{"formula": "HfNiSi", "sg": "Pnma", "xc": "r²SCAN", "vibrational contribution to the entropy at 50 K [J/(mol K)]": 5.4, "vibrational contribution to the entropy at 100 K [J/(mol K)]": 23.1, "vibrational contribution to the entropy at 200 K [J/(mol K)]": 56.7, "vibrational contribution to the entropy at 298 K [J/(mol K)]": 82.2, "vibrational contribution to the entropy at 600 K [J/(mol K)]": 131.1, "vibrational contribution to the entropy at 1000 K [J/(mol K)]": 168.6}
{"formula": "tristrontium silicate (Sr3SiO5)", "sg": "P4/ncc, tetragonal", "xc": "r²SCAN", "vibrational contribution to the entropy at 50 K [J/(mol K)]": 17.1, "vibrational contribution to the entropy at 100 K [J/(mol K)]": 62.1, "vibrational contribution to the entropy at 200 K [J/(mol K)]": 145.8, "vibrational contribution to the entropy at 298 K [J/(mol K)]": 210.6, "vibrational contribution to the entropy at 600 K [J/(mol K)]": 345.6, "vibrational contribution to the entropy at 1000 K [J/(mol K)]": 454.5}